Simulation summary

FrCuAm2S4 in Cmcm, no. 63
functional: r2SCAN+rVV10
magnitude of the spin contribution to the copper magnetic moment in the presence of SOC: 0.14 μ_B
magnitude of the spin contribution to the americium magnetic moment in the presence of SOC: 5.72 μ_B
total ms (with SOC): 11.70 μB per formula unit

NiIr2F8 in C2/m
functional: r2SCAN+U
total magnetic moment per atom: 0.00 μB/atom

ordered CdTe0.75S0.25 in Pmn2_1, no. 31, antisite Te on the Cd sublattice (TeCd), at (0, 0.83, 0.46), Wyckoff 2a
functional: r2SCAN+rVV10 with HSE06 band edges
transition level ε(+/2+) measured from the VBM: 0.14 eV
transition level ε(+/2+) measured down from the CBM: 1.50 eV
transition level ε(0/+) measured from the VBM: 0.60 eV
transition level ε(0/+) measured down from the CBM: 1.04 eV
transition level ε(−/0) measured from the VBM: 1.44 eV
transition level ε(−/0) measured down from the CBM: 0.20 eV

HfWO4 in P2/c, no. 13
functional: r2SCAN meta-GGA
maximum on-site magnetic moment: 0.76 μ_B
magnetization: 0.00 T
lowest energy among non-FM spin configurations, referenced to FM: -30 meV per magnetic atom